Simulation summary

ordered Hf$_{0.5}$Zr$_{0.5}$O$_2$ in Pc, complex of a substitutional fluorine impurity at the oxygen site and a vacancy on the hafnium sublattice, an ordered alloy | r²SCAN (remark: F_O–v_Hf can rearrange into a lower defect) | metastable transition level above valence band (-1/-2): 0.97 eV | metastable transition level above valence band (-2/-3): 0.69 eV